DFT results

We ran DFT-r2SCAN on orthorhombic PdIn$_3$ (Pnma) and found that its energy above hull (E$_{hull}$) is 47 meV atom⁻¹, its cohesive energy per atom is 3.16 eV/atom, its total DOS at the Fermi energy is 0.30 per eV per atom, its bare linear specific-heat coefficient γ$_b$ is 2.88 mJ/(mol K²) and its crystal density is 8.67 g/cm^3.
We ran DFT-r2SCAN on hexagonal Rh$_3$InGe$_2$ (P6$_3$/mmc) and found that its energy above hull (E$_{hull}$) is 52 meV atom⁻¹, its cohesive energy per atom is 4.90 eV/atom, its total DOS at the Fermi energy is 0.27 per eV per atom, its bare linear specific-heat coefficient γ$_b$ is 3.78 mJ/(mol K²) and its crystal density is 10.06 g/cm^3.
When Hf2PdAl2 (P4/mbm) is calculated with DFT-r2SCAN, the energy above hull (E$_{hull}$) is 45 meV atom⁻¹, the cohesive energy per atom is 5.41 eV/atom, the total DOS at the Fermi energy is 0.35 per eV per atom, the bare linear specific-heat coefficient γ$_b$ is 4.10 mJ/(mol K²), the crystal density is 9.60 g/cm^3 and the ΔE$_f$ with SOC is -0.613 eV/atom.
We ran DFT-r2SCAN on orthorhombic Ca$_2$VO$_4$Cl (Pbcm) and found that its phonon entropy at 50 K is 11.2 J/(mol K), its phonon entropy at 100 K is 48.0 J/(mol K), its phonon entropy at 200 K is 123.2 J/(mol K), its phonon entropy at 298 K is 181.6 J/(mol K), its phonon entropy at 600 K is 302.4 J/(mol K) and its phonon entropy at 1000 K is 399.2 J/(mol K).
We ran PBEsol+DMFT on tetragonal Ta$_3$W$_2$V (P4/mmm) and found that its Sommerfeld constant is 17.298 mJ/(mol K²).
We ran PBEsol+DMFT on orthorhombic V$_2$WSi$_6$ (C222) and found that its Sommerfeld constant is 12.402 mJ/(mol K²).
We ran PBEsol+DMFT on tetragonal TiW$_2$Mn (P4/nmm) and found that its Sommerfeld constant is 5.728 mJ/(mol K²).
When tetragonal MgCu$_4$As$_2$ (P4$_2$/mnm) is calculated with DFT-r2SCAN, the energy above hull (E$_{hull}$) is 58 meV atom⁻¹, the cohesive energy per atom is 3.43 eV/atom, the total DOS at the Fermi energy is 0.16 per eV per atom, the bare linear specific-heat coefficient γ$_b$ is 2.66 mJ/(mol K²) and the crystal density is 6.87 g/cm^3.